Computed values

PET-OMat-S (machine-learned potential) run on ZrCu2Sn in P63/mmc finished: lowest optical-branch frequency at the BZ center (negative for an imaginary mode) = 89.19 cm-1